Simulation summary

We ran r²SCAN+U on PuCaRa₂O₆ [C2/m, no. 12] and found that its mean Bader charge on radium atoms is 1.63 e, its mean Bader charge on calcium atoms is 1.58 e, its mean Bader charge on plutonium atoms is 2.62 e and its mean Bader charge on oxygen atoms is -1.24 e.
We ran r²SCAN on ordered Mg₀.₂₅Hg₀.₇₅S [R3m, no. 160] and found that its calculated band-gap energy is 0.35 eV.
When the (11-20) surface plane of MnScCsBr₆ [P312, no. 149] (6.8 Å thick layer) is calculated with PBEsol+DMFT, the maximum PM-phase persistent d-shell moment is 4.859 μB and the instantaneous d-shell moment (maximum over sites) is 4.873 μB.
When valence-band holes in cubic silicon diphosphide is calculated with HSE06 + spin-orbit coupling, the Seebeck coefficient at room temperature and a carrier concentration of 1e+18 cm⁻³ is 16 uV/K, the Seebeck coefficient at room temperature and a carrier concentration of 1e+19 cm⁻³ is 16 uV/K, the Seebeck coefficient at room temperature and a carrier concentration of 1e+20 cm⁻³ is 16 uV/K and the Seebeck coefficient at room temperature and a carrier concentration of 1e+21 cm⁻³ is 15 uV/K.
When NiCoFe₄ [C2/m, no. 12] is calculated with r²SCAN, the plasma energy ħω_p is 6.84 eV, the root-mean-square Fermi velocity is 5.34 ×10⁵ m/s, the λ × ρ0 is 7.82 ×10⁻¹⁶ Ω m², the minimum plasma frequency is 6.67 eV, the plasma frequency along the direction where it is highest is 7.03 eV and the ρ0λ along the best axis is 6.40 ×10⁻¹⁶ Ω m².
We ran r²SCAN with HSE06 band edges on Ti vacancy in Sr5Ti2N6 [C2/c] (remark: further charges may be stable) and found that its zero-phonon transition energy for hole capture by the q = -1 defect is 1.53 eV, its reorganization energy for hole capture by the q = -1 defect is 0.66 eV, its mean phonon energy ħω for hole capture at q = -1 is 66 meV, its classical NMP hole-capture barrier (initial charge state -1) is 0.29 eV, its emission maximum assuming radiative hole capture by a center of charge -1 is 0.87 eV and its emission FWHM at room temperature for hole capture in charge state -1 is 0.53 eV.
When PdV₅ [P4/mmm, no. 123] ((001)-plane biaxial strain: -0.8%) is calculated with OFR2, the density of states within about 0.2 eV of the Fermi energy is 1.082 states/eV per atom.
When C14H28N2O12Zn [P-1] is calculated with r²SCAN+rVV10, the elastic constant C24 is 0.6 GPa, the elastic constant C25 is -5.0 GPa, the elastic constant C26 is 4.3 GPa, the elastic constant C34 is -21.1 GPa, the elastic constant C35 is -10.5 GPa and the elastic constant C36 is 7.4 GPa.
When ScGaGe₂O₇ [C2, no. 5] is calculated with r²SCAN (remark: doubtful), the harmonic average of the effective mass of holes over crystal directions is 1.513 m₀.
We ran r²SCAN on amorphous La0.9Nb0.1O1.6 on GaN (remark: a learned potential made the glass) and found that its insulator density is 5.877 g/cc and its electronic dielectric constant of the gate insulator is 4.121.
We ran r²SCAN on Al₂Ru₃La₅ [I2₁3, no. 199] and found that its La root mean square displacement (1D RMSD) at 298 K is 0.107 Å, its Ru root mean square displacement (1D RMSD) at 298 K is 0.115 Å and its Al root mean square displacement (1D RMSD) at 298 K is 0.100 Å.
We ran r²SCAN on SrCaY2Co2Ru2Si4 [P4mm] and found that its mass per unit volume is 5.04 g/cc, its signed distance to the hull of all other phases (positive above) is 55 meV/atom, its atomisation energy per atom is 5.07 eV per atom and its total density of states (TDOS) at EF is 0.58 per eV per atom.
We ran r²SCAN on the (001) surface plane of Fe₆La₂SrSi₆ [I4/mmm, no. 139] and found that its E_vac − EF is 1.52 eV.
We ran r²SCAN+rVV10 on C₅H₄CdN₂O₅ [P2₁/c, no. 14] and found that its number of 4d electrons per cadmium atom in filled states is 10, its DOS-weighted average of E − E_VBM over occupied Cd 4d states is -6.37 eV, its number of 2p electrons per carbon atom in filled states is 2.3, its DOS-weighted average of E − E_VBM over occupied C 2p states is -5.72 eV, its number of 2p electrons per oxygen atom in filled states is 4.8 and its DOS-weighted average of E − E_VBM over occupied O 2p states is -3.36 eV.
We ran Meep, on r²SCAN on BiHf₂ [I4/mmm, no. 139] and found that its dense L/S contrast of the mask is 93.1 % and its mask ΔBF between two pitches is 8.1 nm.
When SnRhS [P2₁/c, no. 14] is calculated with r²SCAN, the Rh root mean square displacement (1D RMSD) at 0 K is 0.032 Å, the Sn root mean square displacement (1D RMSD) at 0 K is 0.034 Å and the S root mean square displacement (1D RMSD) at 0 K is 0.045 Å.
We ran r²SCAN on Nb₂HgRa₃O₉ [P-3m1, no. 164] and found that its closest Nb–O contact distance is 1.91 Å, its closest Hg–O contact distance is 2.34 Å and its closest Ra–O contact distance is 2.95 Å.
When ordered LaNiIn₀.₅Al₀.₅ [Cm, no. 8] is calculated with r²SCAN, the ε2 at 3 eV excluding the intraband (Drude) term is 15 and the ε2 at 5 eV excluding the intraband (Drude) term is 6.8.
When Mn₂TeSe₂ [Immm, no. 71] is calculated with r²SCAN, the zz component of the Mn electric-field-gradient tensor in its principal axis system is 1.22 ×10²¹ V/m², the ηQ(Mn) is 0.89, the magnitude of the Mn quadrupole coupling constant is 9.71 MHz, the highest ν_NQR(Mn) is 2.62 MHz, the zz component of the Te electric-field-gradient tensor in its principal axis system is -30.7 ×10²¹ V/m² and the ηQ(Te) is 0.15.
When N on O's site in CaAlSiO4F [C2/c] (site 8f at 0.1 0.21 0.61, in the growth that favours it most) is calculated with r²SCAN with HSE06 band edges, the formation energy (EF = Eg/2) is 2.03 eV.
We ran LDA on Kr (krypton) [Im-3m, no. 229] (under 1 GPa) and found that its average volume per atom is 34.7 Å³/atom.
We ran r²SCAN + spin-orbit coupling on holes in CaGa2 [P63/mmc] (remark: The undoped crystal's own electrons and holes change the coefficient by 10 μV/K or more up to 10²⁰ per cm³ at 300 K, up to 10²⁰ at 600 K and up to 10²¹ at 900 K, and the second set's often at heavier doping and lower temperature too. Those values, of which some even have their sign reversed, hang on the overlap, and on giving electrons and holes the same relaxation time. r2SCAN can close a real gap. HSE06 gives these bands no gap) and found that its Seebeck coefficient at 900 K and a carrier concentration of 1e+18 cm⁻³ is -36 uV/K, its Seebeck coefficient at 900 K and a carrier concentration of 1e+19 cm⁻³ is -36 uV/K, its Seebeck coefficient at 900 K and a carrier concentration of 1e+20 cm⁻³ is -31 uV/K and its Seebeck coefficient at 900 K and a carrier concentration of 1e+21 cm⁻³ is 27 uV/K.
We ran r²SCAN on InRu₅Nb₄ [P4/mmm, no. 123] and found that its reflectivity (450 nm) is 60 %, its reflectivity (550 nm) is 57 %, its reflectivity (633 nm) is 55 % and its reflectivity (650 nm) is 54 %.
When YMg2Zn [F-43m] is calculated with r²SCAN, the real part of the dielectric function at 633 nm is -0.15 and the absorptive part ε2 of the complex permittivity for 633 nm light is 20.